DFT results

| compound | symmetry | theory | remark | B/G ratio | speed of sound (longitudinal) [km s⁻¹] | speed of sound (transverse waves) [km s⁻¹] | mean sound velocity vm [km s⁻¹] | Debye temperature TD [K] | κL,min [W/mK] |
|---|---|---|---|---|---|---|---|---|---|
| Zr₂Cu₂Sn | Cmmm | r2SCAN | metallic, and in good metals electrons carry most of the heat | 2.32 | 4.94 | 2.58 | 2.89 | 329 | 0.82 |
| AuSn₃Sb₂ | Immm | r²SCAN+rVV10 | metallic, and in good metals electrons carry most of the heat | 2.68 | 3.33 | 1.66 | 1.87 | 188 | 0.43 |